First-principles data

Q: What does r²SCAN give for SrPd3Te in I4mm?
A: The EFG tensor eigenvalue Vzz for Sr is -0.68 ×10²¹ V/m², the η of the EFG at Sr is 0.00, the magnitude of CQ(Sr) is 5.01 MHz, the highest NQR transition frequency for Sr is 0.834 MHz, the EFG tensor eigenvalue Vzz for Te is 11.3 ×10²¹ V/m² and the η of the EFG at Te is 0.00.

Q: What does r²SCAN give for Ba3Bi2O8 in R-3m, no. 166?
A: The EFG tensor eigenvalue Vzz for Bi is -1.85 ×10²¹ V/m², the η of the EFG at Bi is 0.00, the magnitude of CQ(Bi) is 18.9 MHz and the highest NQR transition frequency for Bi is 3.15 MHz.

Task: estimate the r²SCAN result for La4Sn2As in I-42d.
Answer: EFG tensor eigenvalue Vzz for As 7.86 ×10²¹ V/m², η of the EFG at As 0.00, magnitude of CQ(As) 59.1 MHz and highest NQR transition frequency for As 29.5 MHz

Q: What does r2SCAN+rVV10 give for Ce6SbS12 in R-3, no. 148?
A: The EFG tensor eigenvalue Vzz for Sb is 0.72 ×10²¹ V/m², the η of the EFG at Sb is 0.06, the magnitude of CQ(Sb) is 9.43 MHz and the highest NQR transition frequency for Sb is 2.83 MHz.

Task: estimate the r²SCAN result for LuNiGe in Pnma, no. 62.
Answer: EFG tensor eigenvalue Vzz for Lu -3.04 ×10²¹ V/m², η of the EFG at Lu 0.83, magnitude of CQ(Lu) 256 MHz, highest NQR transition frequency for Lu 50.9 MHz, EFG tensor eigenvalue Vzz for Ni 2.87 ×10²¹ V/m² and η of the EFG at Ni 0.75

Q: What does r²SCAN give for LaRhP2 in R-3m, no. 166?
A: The EFG tensor eigenvalue Vzz for La is 5.00 ×10²¹ V/m², the η of the EFG at La is 0.00, the magnitude of CQ(La) is 24.9 MHz, the highest NQR transition frequency for La is 5.34 MHz, the EFG tensor eigenvalue Vzz for Rh is -0.86 ×10²¹ V/m² and the η of the EFG at Rh is 0.00.

Q: What does r²SCAN give for V2AuAl in I4/mmm, no. 139?
A: The EFG tensor eigenvalue Vzz for V is -0.98 ×10²¹ V/m², the η of the EFG at V is 0.00, the magnitude of CQ(V) is 1.23 MHz, the highest NQR transition frequency for V is 0.264 MHz, the EFG tensor eigenvalue Vzz for Al is -1.99 ×10²¹ V/m² and the η of the EFG at Al is 0.00.

Q: What does r²SCAN give for CaAgIn3 in P2_1/m, no. 11?
A: The EFG tensor eigenvalue Vzz for Ca is 1.10 ×10²¹ V/m², the η of the EFG at Ca is 0.37, the magnitude of CQ(Ca) is 1.08 MHz, the highest NQR transition frequency for Ca is 0.229 MHz, the EFG tensor eigenvalue Vzz for Ag is -1.54 ×10²¹ V/m² and the η of the EFG at Ag is 0.20.

Q: What does r2SCAN+rVV10 give for RbMg4Bi2As in P4/mmm?
A: The EFG tensor eigenvalue Vzz for As is -3.19 ×10²¹ V/m², the η of the EFG at As is 0.00, the magnitude of CQ(As) is 24.0 MHz and the highest NQR transition frequency for As is 12.0 MHz.

Task: estimate the r2SCAN+rVV10 result for CsRbWSe4 in P21/m.
Answer: EFG tensor eigenvalue Vzz for Cs -2.27 ×10²¹ V/m², η of the EFG at Cs 0.86, magnitude of CQ(Cs) 0.188 MHz, highest NQR transition frequency for Cs 0.037 MHz, EFG tensor eigenvalue Vzz for Rb 2.53 ×10²¹ V/m² and η of the EFG at Rb 0.77

Task: estimate the r2SCAN+rVV10 result for KSnCl2F in P21/m.
Answer: EFG tensor eigenvalue Vzz for F 8.83 ×10²¹ V/m² and η of the EFG at F 0.05

Task: estimate the r²SCAN result for ScZnAl2 in P4/mmm, no. 123.
Answer: EFG tensor eigenvalue Vzz for Sc 0.14 ×10²¹ V/m², η of the EFG at Sc 0.00, magnitude of CQ(Sc) 0.733 MHz, highest NQR transition frequency for Sc 0.157 MHz, EFG tensor eigenvalue Vzz for Zn 2.37 ×10²¹ V/m² and η of the EFG at Zn 0.00